First-principles data

- triclinic NaFe2SbO4(SO4)2 in P-1: HSE06 computed band gap 3.79 eV
- rhombohedral Tl4CeY3S8 (thallium cerium yttrium sulfide) in R-3m: HSE06 computed band gap 2.06 eV
- Al2Ge2O7 in C2/c: GW (G0W0@r2SCAN) computed band gap 7.01 eV
- orthorhombic CH4N2O in P21212, external pressure of 0.5 GPa: HSE06+D3 (remark: doubtful: it relaxed to a cell whose proportions differ from the given one's by over 8%) computed band gap 7.06 eV
- trigonal Pd-Cu-Al compound Pd2CuAl3 in P-3m1: r2SCAN computed band gap 0.00 eV
- monoclinic ordered ScSi0.25Ge0.75 in Cm: HSE06 computed band gap 0.00 eV
- Mg3FeO4 in P-1: HSE06 computed band gap 3.33 eV
- tetragonal LaZrAs (lanthanum zirconium arsenide) in I4/mmm: r2SCAN computed band gap 0.00 eV
- tetragonal La2Ir4GaP3 (lanthanum iridium gallium phosphide) in P-4m2: r2SCAN computed band gap 0.00 eV
- monoclinic Tl2WBr8 (thallium tungsten bromide) in C2/m: HSE06 computed band gap 0.30 eV
- monoclinic Li(H2SeO3)(HSeO3) in Pc: r2SCAN+D3 computed band gap 4.81 eV [lab value: optical gap = 4.9 eV (single crystal, 298 K, approximate value, optical absorption edge)]
- normal spinel Mg2TiO4 in Fd-3m, spin-paired calculation: r2SCAN computed band gap 5.00 eV
- rhombohedral Ca2NF in R-3m: r2SCAN computed band gap 2.47 eV
- cubic BiCu3Co4O12 (bismuth copper cobalt oxide) in Im-3: r2SCAN+U computed band gap 0.53 eV
- Ba2LaTaO6 in C2/m: HSE06 computed band gap 5.12 eV
- tetragonal Mo-Ru-Al compound Mo4Ru3Al in P4/mmm: SCAN+rVV10 computed band gap 0.00 eV